Computed values

We ran BLYP on hexagonal WC (P-6m2, no. 187) and found that its unit cell volume (Z = 1) is 21.90 Å³. When W<sub>2</sub>IrCo (Pmmm, no. 47) is calculated with DFT-r2SCAN, the cell volume V is 55.88 Å³ and the number of atoms in the cell is 4.